[HSE06 hybrid DFT] RbHfF5 (Cmce), F(i): (0/+) CTL above the VBM = 0.87 eV, (0/+) CTL below the CBM = 8.25 eV, (-/0) CTL above the VBM = 2.60 eV, (-/0) CTL below the CBM = 6.51 eV
[HSE06 hybrid DFT] B19 WIr, -0.75% biaxial strain in the (100) plane: minimum optical phonon frequency ω_min at the Γ point (imaginary modes negative) = 75.04 1/cm
[r2SCAN shifted to the HSE06 gap] Cs3Ba(AsO4)2 (C2/m): refractive index n_b at 589 nm = 1.70, principal refractive index at 589 nm (axis inclined 21° to c) = 1.72, n (λ = 589 nm, E at 29° to a) = 2.48
[r2SCAN meta-GGA] Sr2Rh4ZnSn3 (P-4m2): ε_1 at 633 nm = -5.7, imaginary relative permittivity (2nk) at 633 nm = 16
[HSE06 hybrid DFT] Föppl-structure LiO, +1.5% uniaxial strain along [1-100], other dimensions held (remark: doubtful): directionally averaged hole effective mass (harmonic mean) = 2.490 mₑ
[r2SCAN+rVV10] tetragonal Ni3P(110) on a tetragonal Cu2ZnGeS4(110) substrate: shortest film–substrate distance = 2.16 Å, interface dipole = 0.01 eV
[r2SCAN+U] CoPdO3 (R-3): calculated direct band gap = 1.36 eV
[HSE06 hybrid DFT] Ni5In2Sn (Cmmm): mixing energy relative to Ni5In3 and Ni5Sn3 in the Cmmm structure = -11.28 meV/atom
[BEEF-vdW] Ba2Au4ZnGe3 (P-4m2), neutral Zn-on-Au antisite (site 2 of 3), 30-atom cell: DOS within ~0.4 eV of E_F = 0.431 states/eV per atom
[r2SCAN+U] TiV3O9 (Cc): average net Bader charge per Ti atom = 2.46 e, average net Bader charge per V atom = 2.28 e, average net Bader charge per O atom = -1.03 e
[r2SCAN+rVV10] In4Se3 (Pnnm): elastic stiffness constant C11 = 66.4 GPa, elastic stiffness constant C12 = 19.0 GPa, elastic stiffness constant C13 = 20.8 GPa, elastic stiffness constant C22 = 39.7 GPa, elastic stiffness constant C23 = 31.4 GPa, elastic stiffness constant C33 = 67.9 GPa
[r2SCAN+D3(BJ)-ATM] Ba6PtAu2P (R3), neutral Au(P), 40-atom cell: DOS within ~0.4 eV of E_F = 0.686 states/eV per atom